Computed values

According to r2SCAN, LaO6PtSb (P312) has an average volume per atom of 14 A^3/atom. At the r2SCAN level, CrNa3Rh2Se6 (C2/m) shows an average volume per atom of 20 A^3/atom. According to r2SCAN, Rh4RuV (Cmmm) has an average volume per atom of 14 A^3/atom. At the MACE-MPA-0 (machine-learned potential) level, Co3Ga (I4/mmm) shows an average volume per atom of 12 A^3/atom. According to PBEsol, Ca4Cd2SbAsBi2 (Cm) has an average volume per atom of 28 A^3/atom. According to MACE-MPA-0 (machine-learned potential), Co3Pt (P4/mmm) has an average volume per atom of 12 A^3/atom. At the rVV10 level, In4S2SeTe (Cm) shows an average volume per atom of 31 A^3/atom. At the r2SCAN level, CaCdS4Zn2 (Amm2) shows an average volume per atom of 24 A^3/atom.